Formula  Space group  System  Method  Remark  Result
HfV<sub>3</sub>Si<sub>2</sub>C<sub>2</sub>  P3m1, No. 156  -  DFT-r2SCAN  -  V/N 12.2 A^3/atom
Rb<sub>3</sub>Y<sub>2</sub>ScS<sub>6</sub>  C2/m, No. 12  -  r²SCAN+rVV10  -  effective mass of electrons 0.64 m₀
C2/m AlWO4(20-1) on I-42d CuInSe2(101)  -  -  r²SCAN+rVV10 with HSE06 band edges  -  valence band offset of the film with respect to the substrate -1.45 eV; conduction band offset of the film with respect to the substrate 0.140 eV
RaBe2P2  I4/mmm  -  PET-MAD-S 1.6 (machine-learned potential)  -  heat of formation -0.77 eV per atom
ZrPd<sub>7</sub>Ga<sub>2</sub>  I4/mmm, No. 139  -  DFT-r2SCAN  -  volume-normalized absorption cross section of a small nanosphere in water (400–700 nm) 12 μm²/μm³; volume-normalized absorption cross section of a small nanosphere in water (700–1350 nm) 3.2 μm²/μm³
Sr<sub>7</sub>Bi<sub>3</sub>N<sub>2</sub>  Cmmm, No. 65  -  r²SCAN+rVV10  -  theoretical E<sub>gap</sub> with SO coupling 0.00 eV
Na<sub>6</sub>VBr<sub>6</sub>Cl<sub>2</sub>  Fm-3m, No. 225  -  DFT-HSE06  -  theoretical E<sub>g</sub> (direct) 4.27 eV
TlNpSnSe<sub>3</sub>  P2<sub>1</sub>/m, No. 11  neptunium-237 Mössbauer spectra  r²SCAN+rVV10  -  chemical isomer shift of neptunium with respect to NpAl<sub>2</sub> 22 mm/s
Rb<sub>3</sub>CuHg<sub>2</sub>Cl<sub>9</sub>  C2/m, No. 12  -  r²SCAN+U+rVV10  -  hull distance 30 meV/atom; mass per unit volume 4.28 g/cm^3; ΔH<sub>f</sub> (incl. SOC) -1.366 eV per atom
Cu<sub>2</sub>Ga<sub>2</sub>TeSe<sub>3</sub>  C2, No. 5  hole-type charge carriers  r²SCAN + SOC  The undoped crystal's own electrons and holes change the coefficient by 10 μV/K or more up to 10¹⁸ per cm³ at 600 K and up to 10¹⁹ at 900 K, and the second set's often at heavier doping and lower temperature too. Those values, of which some even have their sign reversed, hang on the gap, and on giving electrons and holes the same relaxation time. r2SCAN usually makes a gap too narrow. HSE06 gives these bands a gap of 1.22 eV  maximum S²σ/τ at room temperature for abs(S) ≥ 100 μV/K 7.4 ×10¹⁰ W/(m K² s)
CdInSbTe  Pmm2  -  the study of doping limits (r²SCAN, against HSE06's band edges)  -  E<sub>F</sub> − E<sub>V</sub> at the p-type doping limit 0.09 eV
pyrochlore In<sub>2</sub>Ge<sub>2</sub>O<sub>7</sub>  -  Al dopant on a Ge site, in the growth environment that most promotes this defect  r²SCAN with HSE06 band edges  further charges may be stable  ΔH<sub>f</sub> (E<sub>F</sub> = E<sub>VBM</sub> + E<sub>g</sub>/2) 1.22 eV
rock-salt ThSe (100) deposited on cubic ZrN (100)  -  -  r²SCAN+rVV10  -  ideal work of separation (W<sub>sep</sub>) 0.980 J/m²; shortest interfacial contact distance 2.83 Å; contact potential 0.677 eV
KHf<sub>3</sub>O<sub>2</sub>  Immm, No. 71  -  DFT-r2SCAN  -  V/N 17.6 A^3/atom
AgCuSbO4  Imma  -  DFT-r2SCAN  -  total magnetic moment per atom 0.14 μB/atom
Y<sub>5</sub>SnSe<sub>4</sub>  I4/m, No. 87  -  r²SCAN+rVV10  -  N(E<sub>F</sub>) 0.39 per eV per atom
fcc Ag (111) deposited on rhombohedral Sb<sub>2</sub>Te<sub>2</sub>Se (0001)  -  -  r²SCAN+rVV10  -  shortest interfacial contact distance 2.82 Å; interface dipole (ID) 0.411 eV
CuScSnSe3  C2/m  -  DFT-r2SCAN  -  Se 4p orbital occupancy per atom 4.7; centroid of the occupied Se 4p PDOS (E<sub>VBM</sub> = 0) -3.55 eV
NaLiCa2Br6  R3  on the lattice of NaLiCa2Cl6  DFT-HSE06  -  theoretical min. direct gap 6.336 eV
Zn<sub>2</sub>HfF<sub>8</sub>  C2/m, No. 12  -  DFT-r2SCAN  -  zz component of the Zn electric-field-gradient tensor in its principal axis system 3.56 ×10²¹ V/m²; asymmetry parameter η of the Zn EFG tensor 0.90; Zn NQCC (absolute value) 10.5 MHz; highest ν<sub>NQR</sub>(Zn) 2.82 MHz; zz component of the Hf electric-field-gradient tensor in its principal axis system 20.0 ×10²¹ V/m²; asymmetry parameter η of the Hf EFG tensor 0.05
SrIrIn2  Cmcm  -  DFT-r2SCAN  -  orientation-averaged linear expansion coefficient α(300 K) 13.5 ppm/°C; mean linear CTE at room temperature (full QHA) 14.5 ppm/°C; electronic thermal expansion coefficient α<sub>el</sub> 0.1 ppm/°C; thermodynamic Gruneisen parameter (300 K) 1.35; (∂P/∂T)_V at room temperature 2.3 MPa/K; volumetric expansion from zero-point vibrations relative to the static lattice 0.31 % of volume
Li<sub>3</sub>Sr<sub>2</sub>NbN<sub>4</sub>  Pnnm, No. 58  -  DFT-r2SCAN  -  ω<sub>LO</sub>,max 801 cm^-1
P41212 SiO2(100) on I4/mmm Sr2ZnN2(110)  -  -  r²SCAN+rVV10 with HSE06 band edges  -  valence band offset of the film with respect to the substrate -3.37 eV; conduction band offset of the film with respect to the substrate 2.57 eV
MgZnSeTe  Cc, No. 9  -  LDA+U  doubtful: it includes the strain energy of another functional's geometry  mixing enthalpy with respect to I-42d Zn<sub>2</sub>SeTe and I-42d Mg<sub>2</sub>SeTe 11.04 meV/atom